Q: What does a learned potential, harmonic, at constant volume, without any electrons' part, on a structure that the potential relaxed and DFT didn't give for Na2Zn7Sn2As8 [P-4m2]?
A: The MLIP harmonic CV(298 K) is 450 J/(mol K).

Q: What does PET-MAD, harmonic, at constant volume, on a structure that the potential relaxed and DFT didn't give for O7Sn2W [P21, #4]?
A: The MLIP harmonic CV(298 K) is 184 J/(mol K).

Task: estimate the a learned potential, harmonic, at constant volume, without any electrons' part, on a structure that the potential relaxed and DFT didn't result for HfScSe5Y [C2, #5].
Answer: MLIP harmonic CV(298 K) 189.6 J/(mol K)

Task: estimate the a learned potential, harmonic, at constant volume, without any electrons' part, on a structure that the potential relaxed and DFT didn't result for Ca2InRh3 [R-3m, #166].
Answer: MLIP harmonic CV(298 K) 142.8 J/(mol K)